r²SCAN predicts that KAl3O5 (space group P2_12_12_1, orthorhombic) has a hole self-trapping energy of 0.82 eV and a depth of the in-gap state of the self-trapped hole of 2.20 eV. r²SCAN predicts that O-form P2O5 has a hole self-trapping energy of 1.31 eV and a depth of the in-gap state of the self-trapped hole of 2.98 eV.